How well do first-principles methods describe rock-salt LaSe?

Entropy at 300 K. Calculations give 78.86 J/(K mol LaSe) with LDA, 79.78 J/(K mol LaSe) with PBEsol and 84.38 J/(K mol LaSe) with PET-OMAD-S (machine-learned potential). Measurements give 19.4 cal/(mol K) (standard entropy, 298 K).

Superconducting temperature. Calculations give 0.59 K with r2SCAN, by McMillan's formula, 0.6 K with isotropic Eliashberg theory in r2SCAN, 0.1 K with anisotropic Eliashberg theory in PBEsol, 0.52 K with r2SCAN, 0.6 K with r2SCAN, by Allen and Dynes formula and 0 K with isotropic Eliashberg theory in PBEsol. Measurements give 1.02 K (NaCl type).

Debye temperature. Calculations give 252 K with r2SCAN+rVV10, 244.9 K with PBE, 245.9 K with MACE-MPA-0 (machine-learned potential), 247.8 K with LDA, 248.8 K with PET-MAD-S 1.6 (machine-learned potential), 188.9 K with PET-OMAD-S (machine-learned potential), 252.8 K with PBEsol, 252.6 K with r2SCAN, 231.6 K with SevenNet-l3i5 (machine-learned potential) and 192.2 K with CHGNet 0.3.0 (machine-learned potential). Experiment gives 231 K (NaCl type, calorimetric, from specific heat at helium temperatures).